Simulation summary

- copper selenite in P-1, No. 2: r2SCAN stiffness matrix element C<sub>11</sub> 94.8 GPa, stiffness matrix element C<sub>12</sub> 18.1 GPa, stiffness matrix element C<sub>13</sub> 27.0 GPa, stiffness matrix element C<sub>22</sub> 19.0 GPa, stiffness matrix element C<sub>23</sub> 18.1 GPa, stiffness matrix element C<sub>33</sub> 67.4 GPa
- SrPd2GaSi in P4/nmm, In substituting for Si, 1 in 8: r2SCAN DOS near E<sub>F</sub> (about ±0.4 eV) 0.491 states/eV per atom